Calculated properties

Calculations on YScTi2V2Ir4 in C222 (-4.5% biaxial strain in the (001) plane) with HISS yield a volume per atom of 17.1 Å^3/atom. With r2SCAN meta-GGA, we obtain for tetragonal Fe-Ni-Zn compound Fe2Ni9Zn in P4/mmm a magnetic moment of 0.98 Bohr magnetons per atom. With r2SCAN meta-GGA, we obtain for trigonal Hf-Nb-Mn-Al compound Hf2NbMn8Al in P3m1 a G of 80 GPa and a tensile modulus of 184 GPa. With AM05, we obtain for monoclinic AuGaSTe in Cc a hole effective mass (harmonic mean over directions) of 0.604 mₑ. Calculations on cubic Ti-Mn-Fe compound Ti2MnFe in Fm-3m with r2SCAN+SOC yield a Ti orbital moment for magnetization along the a axis of -0.014 Bohr magnetons, a Mn orbital moment for magnetization along the a axis of 0.007 Bohr magnetons and a Fe orbital moment for magnetization along the a axis of 0.033 Bohr magnetons. Calculations on hexagonal Fe6AlGaSi4 (iron aluminum gallium silicide) in P6/mmm with HSE06 hybrid DFT yield a DOS near EF (about ±0.4 eV) of 0.243 states/eV per atom, a degree of spin polarisation around EF of -24.26 % and a largest local magnetic moment (spin contribution) of 2.502 Bohr magnetons. Experiment gives Ba2B5O9Cl (Pnn2) a density of 3.75 g/cm³ (Eu-doped). Calculations on hilgardite-type Ba2B5O9Cl with r2SCAN meta-GGA yield an energy above the convex hull of 0.0 meV/atom, an atomisation energy per atom of 6.51 eV per atom and a theoretical density of 3.73 g/cm^3. With r2SCAN+rVV10, we obtain for Tb(0001) on top of CuScS2(11-20) a d_min (film–substrate) of 2.64 Å and an interface dipole (ID) of -0.63 eV.